Calculated properties

r²SCAN gives Y3PtSi3 (yttrium platinum silicide) in C2/m, monoclinic a single-crystal elastic constant C46 of 10.4 GPa.
r²SCAN gives FeCoCuGe2 (iron cobalt copper germanide) in Pmma, orthorhombic a single-crystal elastic constant C44 of 63.7 GPa, a single-crystal elastic constant C55 of 54.1 GPa and a single-crystal elastic constant C66 of 72.2 GPa.
r²SCAN gives ScIrGa5 intermetallic in P4/mmm, tetragonal a single-crystal elastic constant C11 of 194 GPa, a single-crystal elastic constant C12 of 38.7 GPa, a single-crystal elastic constant C13 of 82.2 GPa, a single-crystal elastic constant C33 of 176 GPa, a single-crystal elastic constant C44 of 47.1 GPa and a single-crystal elastic constant C66 of 26.0 GPa.
r²SCAN+rVV10 predicts that Y6MnBi2 in P-62m has a single-crystal elastic constant C11 of 107 GPa, a single-crystal elastic constant C12 of 36.1 GPa, a single-crystal elastic constant C13 of 37.6 GPa, a single-crystal elastic constant C33 of 77.1 GPa and a single-crystal elastic constant C44 of 43.5 GPa.